Calculated properties

We ran PBEsol on cementite (Fe3C) [#62] and found that its cell volume V (Z = 4) is 144.5 Å³. When ScAlN2 [R-3m] is calculated with PET-OMat-S (machine-learned potential), the cell volume (hexagonal axes, 12 atoms) is 119.9 Å³ and the volume per atom is 9.990 Å³. We ran BEEF-vdW on As2 Ga1 In1 [#122] and found that its unit cell volume is 432.3 Å³ and its number of atoms in the cell is 16. When Cu1 Hf1 N2 Na1 [#115] is calculated with PET-MAD-S 1.6 (machine-learned potential), the unit cell volume (Z = 1) is 77.66 Å³. When Ge1 La1 Ru3 Si1 [#188] is calculated with SevenNet-l3i5 (machine-learned potential) (remark: doubtful), the conventional cell volume is 209.9 Å³ and the number of formula units Z is 2. We ran r2SCAN+rVV10 on C28H24N2O2S [#5] and found that its unit cell volume is 1077 Å³, its number of formula units Z is 2 and its volume per atom is 9.450 Å³. When Ba2SnS4 [P21/c] is calculated with HSE06, the unit cell volume is 821.8 Å³ and the number of formula units Z is 4. We ran PBEsol+D3 on C9H6FNO3S [#2] and found that its cell volume (Z = 2) is 415.8 Å³. When Al6 Co1 Rh3 Ru2 [#47] is calculated with r2SCAN, the unit-cell volume (Z = 1) is 155.0 Å³. We ran rVV10 on CH2As4 [#6] and found that its conventional cell volume is 126.4 Å³ and its number of atoms in the cell is 7. When Mg4 Se3 Te1 [#221] is calculated with PBEsol, the unit cell volume (8 atoms) is 173.6 Å³ and the volume per atom is 21.71 Å³. When Ba2 O9 Sr1 Ti3 [#35] is calculated with rigid-ion Morse (force field) (remark: doubtful), the cell volume is 377.2 Å³, the number of atoms in the cell is 30 and the volume per atom is 12.57 Å³. When S2 Se4 Sn3 [#146] is calculated with PET-MAD-S 1.6+D3(BJ) (machine-learned potential), the volume of the unit cell (hexagonal axes, Z = 3) is 674.4 Å³. When V3Cr3W2 [R-3m] is calculated with MACE-MPA-0 (machine-learned potential), the unit-cell volume (hexagonal axes, Z = 3) is 327.0 Å³. We ran PBE on Ta8GeTe [P4/nmm] and found that its conventional cell volume is 386.2 Å³ and its number of formula units Z is 2. When rutile SnO2 [#136] is calculated with PBE, the unit cell volume is 75.46 Å³ and the number of formula units Z is 2. When m-GaTe is calculated with r2SCAN+D3(BJ), the unit cell volume is 729.9 Å³ and the number of atoms in the cell is 24. We ran HSE12s on Li2 Mg1 Zn1 [#225] and found that its unit-cell volume (16 atoms) is 277.2 Å³ and its volume per atom is 17.32 Å³. When Cu3 O6 Y2 [#12] is calculated with r2SCAN, the conventional cell volume (Z = 2) is 270.8 Å³ and the volume per atom is 12.31 Å³. When Ba2Os3Si5 [Ibam] is calculated with r2SCAN, the unit cell volume (Z = 4) is 746.8 Å³ and the volume per atom is 18.67 Å³. When Cd2 Ga3 V1 Zn1 [#12] is calculated with r2SCAN, the unit cell volume is 247.5 Å³ and the number of atoms in the cell is 14. When Hg1 Mn1 Te2 [#164] is calculated with LDA (remark: doubtful: it relaxed to a cell whose proportions differ from the given one's by over 8%), the volume of the unit cell (4 atoms) is 101.3 Å³. When Al1 In1 O2 [#166] is calculated with PBEsol, the cell volume V (hexagonal axes, 12 atoms) is 138.9 Å³ and the volume per atom is 11.57 Å³. We ran r2SCAN+rVV10 on Bi4 Cd1 Ga4 S1 [#160] and found that its unit cell volume (hexagonal axes) is 906.6 Å³ and its number of atoms in the cell is 30. When Ga3ScAl2N6 [P31m] is calculated with PBE, the unit cell volume (Z = 1) is 141.6 Å³. We ran r2SCAN+D4 on C2 Hf1 N4 [#12] and found that its unit cell volume (Z = 2) is 177.5 Å³. We ran r2SCAN on Hg2 Pb1 Te3 [#36] and found that its volume of the unit cell (24 atoms) is 935.7 Å³. When C1 N3 Nb3 Ta1 [#99] is calculated with HSE06, the unit cell volume (8 atoms) is 85.31 Å³. When SbB3P2As2 [P3m1] is calculated with PBEsol, the unit cell volume is 122.9 Å³ and the number of formula units Z is 1. We ran PBE+D3(BJ) on Re1 S5 Se3 Ti3 [#156] and found that its unit-cell volume (Z = 1) is 228.8 Å³. We ran r2SCAN+rVV10 on Cl6 Hg1 Zn2 [#5] and found that its cell volume V (Z = 4) is 917.3 Å³ and its volume per atom is 25.48 Å³. When Cd6 S5 Se1 [#157] is calculated with r2SCAN, the volume of the conventional unit cell (12 atoms) is 311.3 Å³.